We ran r2SCAN+rVV10 on KTlWS4 [P2_1/m] and found that its mean electron mass is 1.10 electron masses.
We ran DFT (r2SCAN) on Y6Rh5Pt [Cmmm] and found that its permittivity at 633 nm (ε1) is -5.7 and its permittivity at 633 nm (ε2) is 9.1.